Cu2Ti3Zr in P4mm was studied in r2SCAN, where its Ti–Cu nearest-neighbor distance equals 2.63 angstrom and its Zr–Cu nearest-neighbor distance equals 2.92 angstrom.
cobaltous chromate (CoCrO4) in Cmcm was studied in r²SCAN+U, where its Cr–O nearest-neighbor distance equals 1.61 angstrom and its Co–O nearest-neighbor distance equals 2.04 angstrom.
CdCoTb4 in F-43m was studied in r2SCAN, where its Tb–Co nearest-neighbor distance equals 2.74 angstrom, its dNN(Cd–Cd) equals 3.02 angstrom and its Tb–Cd nearest-neighbor distance equals 3.24 angstrom.
Zn2Pd2La in C2/m was studied in r2SCAN, where its Pd–Zn nearest-neighbor distance equals 2.54 angstrom and its La–Pd nearest-neighbor distance equals 3.09 angstrom.
Sn6Mg7La4 in C2/m was studied in r2SCAN, where its Mg–Sn nearest-neighbor distance equals 2.79 angstrom and its La–Sn nearest-neighbor distance equals 3.32 angstrom.
InRhMg3 in Cmcm was studied in r2SCAN, where its Rh–In nearest-neighbor distance equals 2.64 angstrom and its Mg–Rh nearest-neighbor distance equals 2.70 angstrom.
Within r2SCAN, AlGaO3 in Pna21 is found to have an Al–O nearest-neighbor distance of 1.80 angstrom and a Ga–O nearest-neighbor distance of 1.81 angstrom.
Ga2IrZr2 in P4/mbm was studied in r2SCAN, where its dNN(Ga–Ga) equals 2.48 angstrom, its Ir–Ga nearest-neighbor distance equals 2.57 angstrom and its Zr–Ga nearest-neighbor distance equals 2.71 angstrom.
Within r2SCAN, Sr2LaPd in Cmcm is found to have a La–Pd nearest-neighbor distance of 2.82 angstrom and a Sr–Pd nearest-neighbor distance of 3.28 angstrom.
Sn3Mg6Sr2 in P-62m was studied in r2SCAN, where its Mg–Sn nearest-neighbor distance equals 2.84 angstrom and its Sr–Sn nearest-neighbor distance equals 3.61 angstrom.
Within r2SCAN, TiCu3Te2S2 in Cmm2 is found to have a Ti–S nearest-neighbor distance of 2.27 angstrom, a Cu–S nearest-neighbor distance of 2.32 angstrom and a Cu–Te nearest-neighbor distance of 2.58 angstrom.
Within r²SCAN+U, BiCu3Cr4O12 in Im-3 is found to have a Cu–O nearest-neighbor distance of 1.87 angstrom, a Cr–O nearest-neighbor distance of 1.96 angstrom and a Bi–O nearest-neighbor distance of 2.59 angstrom.
Within r2SCAN, Pd9CrTe2 in P4/mmm is found to have a Cr–Pd nearest-neighbor distance of 2.77 angstrom, a dNN(Pd–Pd) of 2.77 angstrom and a Pd–Te nearest-neighbor distance of 2.80 angstrom.
Within r²SCAN+rVV10, C16H14O2 in P21 is found to have a C–H nearest-neighbor distance of 1.08 angstrom, a C–O nearest-neighbor distance of 1.23 angstrom and a dNN(C–C) of 1.33 angstrom.
Within r2SCAN, SnPtRh3 in P-1 is found to have a Rh–Pt nearest-neighbor distance of 2.68 angstrom, a Rh–Sn nearest-neighbor distance of 2.69 angstrom and a dNN(Rh–Rh) of 2.73 angstrom.
LaYCrN4 in P21/m was studied in r2SCAN, where its Cr–N nearest-neighbor distance equals 1.69 angstrom, its Y–N nearest-neighbor distance equals 2.35 angstrom and its La–N nearest-neighbor distance equals 2.55 angstrom.